Calculated properties

According to GGA-PBEsol, murashkoite (iron(III) phosphide) has a net magnetic moment of 0.00 μB/formula unit.
According to r²SCAN, tetragonal SrLa3AlN3 in I4mm, #107 (remark: the magnetic order is undecided) has a net magnetic moment of 0.60 μB/formula unit.